Simulation summary

Calculations on Mn2PtGe (space group No. 123) with r2SCAN yield a wavenumber of the lowest-lying optical phonon at the Brillouin zone centre (negative if imaginary) of 100.0 cm-1.
Calculations on chalcopyrite AgAlS2 (under biaxial strain of +2.4% in the (110) plane, other dimensions fixed) with PBEsol yield a wavenumber of the lowest-lying optical phonon at the Brillouin zone centre (negative if imaginary) of 40.66 cm-1.
With r2SCAN, we obtain for NaGaIn2I6 (space group R-3) a wavenumber of the lowest-lying optical phonon at the Brillouin zone centre (negative if imaginary) of 34.31 cm-1.
With r2SCAN, we obtain for ordered Mg0.75Cd0.25Te0.25S0.75 (space group No. 160) (+1% axial strain along [11-20] at fixed cross-section) a wavenumber of the lowest-lying optical phonon at the Brillouin zone centre (negative if imaginary) of 65.27 cm-1, a one-third of the trace of the high-frequency dielectric tensor of 4.547 and an orientationally averaged refractive index in the long-wavelength limit of 2.132.
Calculations on lithium niobite (LiNbO2) (under biaxial strain of +2% in the (10-10) plane, other dimensions fixed) with r2SCAN yield a wavenumber of the lowest-lying optical phonon at the Brillouin zone centre (negative if imaginary) of 59.60 cm-1, a one-third of the trace of the high-frequency dielectric tensor of 8.286 and an orientationally averaged refractive index in the long-wavelength limit of 2.878.
Calculations on YNbS4 (space group P2/c) with r2SCAN yield a wavenumber of the lowest-lying optical phonon at the Brillouin zone centre (negative if imaginary) of 86.37 cm-1.
Calculations on VCrNi8 (space group P4/m) (+1.2% biaxial strain in the (001) plane) with PBEsol yield a wavenumber of the lowest-lying optical phonon at the Brillouin zone centre (negative if imaginary) of 156.2 cm-1.
Calculations on ordered GeS0.2Se0.6Te0.2 (space group No. 160) (-0.5% biaxial strain parallel to (0001)) with PET-OMAD-S (machine-learned potential) yield a wavenumber of the lowest-lying optical phonon at the Brillouin zone centre (negative if imaginary) of 43.74 cm-1.
Calculations on ordered In0.6Ga0.4P0.4Sb0.6 (space group No. 160) (+0.5% uniaxial strain parallel to [0001]) with r2SCAN yield a wavenumber of the lowest-lying optical phonon at the Brillouin zone centre (negative if imaginary) of 29.20 cm-1.
With LDA, we obtain for Sn2Ge3Si3 (space group R3m) a wavenumber of the lowest-lying optical phonon at the Brillouin zone centre (negative if imaginary) of 45.19 cm-1.
With r2SCAN, we obtain for Sc2In2YN5 (space group No. 166) a wavenumber of the lowest-lying optical phonon at the Brillouin zone centre (negative if imaginary) of 82.76 cm-1, an average lattice thermal conductivity at 300 K of 9.158 W m-1 K-1, a κ_L perpendicular to c at 300 K of 10.13 W m-1 K-1, a lattice thermal conductivity in the c direction at 300 K of 7.205 W m-1 K-1 and an average κ_L at 300 K (isotopically pure) of 9.164 W m-1 K-1.
With r2SCAN, we obtain for Lu2MnCo2 (space group No. 71) (in the Y2MnCo2 lattice) (remark: doubtful) a wavenumber of the lowest-lying optical phonon at the Brillouin zone centre (negative if imaginary) of 60.95 cm-1.
With PBEsol, we obtain for La4Ag3Zn (space group P4/mmm) (at 2 GPa) a wavenumber of the lowest-lying optical phonon at the Brillouin zone centre (negative if imaginary) of 40.10 cm-1.
With PBEsol, we obtain for SrS2 (space group No. 71) (in the BaS2 lattice) (remark: doubtful: two programs disagree under PBEsol) a wavenumber of the lowest-lying optical phonon at the Brillouin zone centre (negative if imaginary) of 61.42 cm-1.
Calculations on Pt2CuAs (space group No. 225) with PBEsol yield a wavenumber of the lowest-lying optical phonon at the Brillouin zone centre (negative if imaginary) of 97.28 cm-1.
With PET-OMAD-S (machine-learned potential), we obtain for ordered GaAs0.8Sb0.2 (space group No. 160) a wavenumber of the lowest-lying optical phonon at the Brillouin zone centre (negative if imaginary) of 37.09 cm-1.
With N12, we obtain for ZnCd2C3N6 (space group No. 12) (pressurized to 16 GPa) a wavenumber of the lowest-lying optical phonon at the Brillouin zone centre (negative if imaginary) of 78.56 cm-1.
Calculations on Pd7In (space group No. 139) with HSE06 yield a wavenumber of the lowest-lying optical phonon at the Brillouin zone centre (negative if imaginary) of 91.48 cm-1.
Calculations on PdPtSn2S8 (space group No. 2) (under biaxial strain of +3.6% in the (100) plane, other dimensions fixed) with PET-MAD-S 1.6+D3(BJ) (machine-learned potential) yield a wavenumber of the lowest-lying optical phonon at the Brillouin zone centre (negative if imaginary) of 80.90 cm-1.
With r2SCAN, we obtain for TaAu5 (space group No. 12) (-1.5% biaxial strain parallel to (001)) a wavenumber of the lowest-lying optical phonon at the Brillouin zone centre (negative if imaginary) of 25.70 cm-1.
Calculations on Ba2CuO2I (space group R-3m) with r2SCAN yield a wavenumber of the lowest-lying optical phonon at the Brillouin zone centre (negative if imaginary) of 43.57 cm-1, an average lattice thermal conductivity at 300 K of 3.770 W m-1 K-1, a κ_L perpendicular to c at 300 K of 4.077 W m-1 K-1, a lattice thermal conductivity in the c direction at 300 K of 3.157 W m-1 K-1 and an average κ_L at 300 K (isotopically pure) of 3.785 W m-1 K-1.
Calculations on H4SnP2F2 (space group No. 12) with HSE06+D3(BJ) yield a wavenumber of the lowest-lying optical phonon at the Brillouin zone centre (negative if imaginary) of 70.49 cm-1.
Calculations on TlBiSTe (space group R3m) with r2SCAN yield a wavenumber of the lowest-lying optical phonon at the Brillouin zone centre (negative if imaginary) of 39.79 cm-1.
Calculations on ordered In0.5Al1.5NAs (space group No. 156) (pressurized to 5 GPa) with HSE06 yield a wavenumber of the lowest-lying optical phonon at the Brillouin zone centre (negative if imaginary) of 50.96 cm-1.